DFT results

Task: estimate the DFT (r2SCAN) result for cubic calcium nitride fluoride (Ca2NF) in Fd-3m, No. 227.
Answer: isochoric heat capacity (50 K) 12.4 J/(mol K), isochoric heat capacity (100 K) 42.4 J/(mol K), isochoric heat capacity (200 K) 74.4 J/(mol K), isochoric heat capacity (298 K) 86.4 J/(mol K), isochoric heat capacity (600 K) 96.0 J/(mol K) and isochoric heat capacity (1000 K) 98.4 J/(mol K)

Q: What does DFT (r2SCAN) give for hexagonal Al6Y2La in P6/mmm, No. 191?
A: The energy above hull is 56 meV/atom, the cohesive energy is 4.26 eV/atom, the states at Fermi level is 0.45 per eV per atom, the unenhanced Sommerfeld coefficient is 9.54 mJ/(mol K²) and the density is 3.99 g/cm³.